HfSeS in P3m1, No. 156, SL with (m, n) = (3, 3); r2SCAN+D3(BJ); mean lattice thermal conductivity at 300 K 8.695 W/(m K); lattice thermal conductivity across the c axis at 300 K 12.59 W/(m K); lattice thermal conductivity along the c axis at 300 K 0.913 W/(m K); mean lattice thermal conductivity at 300 K with a single isotope of each element 8.788 W/(m K)
Sn2IF3 in Cmcm, No. 63; r2SCAN; bulk over shear modulus 2.13; longitudinal sound speed 2.49 km/s; transverse sound speed 1.34 km/s; mean sound speed 1.49 km/s; Debye temperature 156 K; minimum lattice thermal conductivity 0.35 W/(m K)